First-principles data

* Ca3Rh2Ge7 in Cmmm, #65: DFT (r2SCAN) volume per atom 20 Å3/atom
* Y3PdCd3Ge2 in P-62m, #189: DFT (r2SCAN) electric field gradient Vzz at Y 2.05 ×10²¹ V/m², EFG asymmetry (Y) 0.66, electric field gradient Vzz at Pd 3.17 ×10²¹ V/m², EFG asymmetry (Pd) 0.00, magnitude of the Pd quadrupole coupling constant 50.5 MHz, highest nuclear quadrupole resonance frequency of palladium 15.2 MHz